First-principles data

formula, method, remark, high-frequency dielectric constant, static dielectric constant (electronic + ionic)
amorphous La57Ti43 oxide, r²SCAN+rVV10, a learned potential made the glass, 4.48, 26.0
amorphous silicon oxynitride (SiO₁.₃₈₁N₀.₄₁₃), r²SCAN+rVV10, a learned potential made the glass; the cells have voids, 2.55, 4.84